DFT results

SOGGA predicts that ZnPt$_2$Zr [Fm$\bar{3}$m, cubic] has a volume per atom of 16.1 A^3/atom.
HSEsol predicts that CaNi3B [P4mm] has a volume per atom of 12.1 A^3/atom.